Compound  Space group  Method  Band gap pressure coefficient [meV/GPa]  Calculated slope of Eg versus the natural logarithm of volume [eV]  Calculated derivative of the smallest direct gap with respect to ln V [eV]  Bulk modulus under hydrostatic loading [GPa]  expt.
orthorhombic Ca₅Ga₂Sb₆  Pbam, No. 55  r²SCAN+rVV10  -7.9  0.35  0.47  43.7  bulk modulus = 40.9 GPa (speed of sound)